Simulation summary

crystal, space group, system, method, remark, result
CuMoO3F2, P21/m, at 300 K, r²SCAN, -, median mean free path of heat-carrying phonons 3.4 nm; v_median of heat-carrying phonons 2.7 km/s; τ_median of heat-conducting phonons 1.3 ps
2H-molybdenum(IV) sulfide, "P6_3/mmc, #194", "Nd substitutional on Mo, at the chemical potential limit most favorable to the defect", r²SCAN+rVV10 with HSE06 band edges, "further charges may be stable; The perfect crystal gains by a distortion that a defect or a carrier set off in another calculation, so it is probably unstable at 0 K, and these numbers are for the undistorted form", formation energy E_f of the defect with charge 0 for a Fermi level at the top of the valence band 5.13 eV; formation energy E_f of the defect with charge -1 for a Fermi level at the top of the valence band 5.28 eV
U3Au3Sn4, "I-43d, #220", -, r²SCAN, -, average partial charge on uranium by Bader partitioning 1.57 e; average partial charge on gold by Bader partitioning -1.35 e; average partial charge on tin by Bader partitioning -0.16 e
MgRh3In2, "P4/mmm, #123", -, r²SCAN, -, theoretical energy band gap 0.0 eV
C12H17NS, P21, -, r²SCAN+rVV10 shifted to the HSE06 gap, -, direct absorption onset at α = 1 μm⁻¹ 4.48 eV; theoretical absorption threshold measured from the band-gap energy 0.03 eV; direct absorption onset at α = 10 μm⁻¹ 4.50 eV; α_dir(589 nm) 0.00 per μm; limiting efficiency of a 0.5-micrometre-thick solar cell based on the direct absorption spectrum 0.0 %
KGe3As3, "Pnma, #62", -, r²SCAN+rVV10, without LO-TO splitting, highest Γ-point phonon frequency 295 1/cm
SrPdAu4, P-6m2, "(0001) surface, ending in SrPdAu over 3 Au", r²SCAN, -, WF 3.9 eV
VPt3, "Pmmn, #59", -, r²SCAN with spin–orbit coupling, -, m_orb(V) for M ∥ [1 0 0.08] 0.069 Bohr magnetons; m_orb(V) for M ∥ [−0.09 0 1] 0.071 Bohr magnetons